Calculated properties

DFT-r2SCAN predicts that Zr3Ti2Al3 (space group P63/mcm) has a unit cell volume (Z = 2) of 307.5 Å³.

SevenNet-0 (machine-learned potential) predicts that In2ZnCu2Se4S (space group No. 8) has a unit cell volume (Z = 2) of 486.7 Å³.

DFT-r2SCAN gives B27-TiB a unit cell volume (8 atoms) of 84.72 Å³.

DFT-PBEsol predicts that In4NPAs2 (space group No. 82) has a unit cell volume (16 atoms) of 378.6 Å³.

WC predicts that VMn (space group Pm-3m) has a unit cell volume of 23.02 Å³ and a number of formula units Z of 1.

SevenNet-0 (machine-learned potential) gives Pd2Mo (space group No. 139) a unit cell volume of 91.52 Å³ and a number of formula units Z of 2.

DFT-r2SCAN gives Sn3TiO8 (space group No. 21) a unit cell volume of 316.3 Å³, a number of formula units Z of 2 and a volume per atom of 13.18 Å³.

DFT-r2SCAN predicts that Zr6CON2 (space group No. 146) has a unit cell volume (hexagonal axes) of 440.1 Å³ and a number of atoms in the cell of 30.

MACE-MPA-0 (machine-learned potential) gives FeB-type ZrSi a unit cell volume (Z = 4) of 140.8 Å³ and a volume per atom of 17.60 Å³.

PET-OMAD-S (machine-learned potential) predicts that ε-TiH2 has a unit cell volume of 41.71 Å³, a number of atoms in the cell of 6 and a volume per atom of 6.951 Å³.

DFT-r2SCAN predicts that Al2BNAsP (space group Cm) has a unit cell volume of 174.7 Å³ and a number of atoms in the cell of 12.

PET-OMAD-S (machine-learned potential) predicts that Al5Ta3 (space group No. 123) has a unit cell volume of 128.1 Å³ and a number of atoms in the cell of 8.

MS-B86bl predicts that cubic KCdF3 (space group Pm-3m) has a unit cell volume of 90.50 Å³ and a number of formula units Z of 1.

MACE-MPA-0 (machine-learned potential) gives ordered ZrPtSi1.5Ge0.5 (space group No. 6) a unit cell volume of 132.7 Å³ and a number of atoms in the cell of 8.

r2SCAN+rVV10 predicts that Y2PbF8 (space group No. 12) has a unit cell volume (22 atoms) of 291.1 Å³.

DFT-PBE predicts that KHgCl3 (space group Pm-3m) has a unit cell volume of 152.2 Å³ and a number of formula units Z of 1.